Calculated properties

Sc2Rh3In2 (R-3m); DFT-r2SCAN; wavelength of the reflectance dip: 400 nm; minimum reflectance of the dip: 36 %
hexagonal GaNiMg2 (P6_3/mmc); DFT-r2SCAN; wavelength of the reflectance dip: 480 nm; minimum reflectance of the dip: 46 %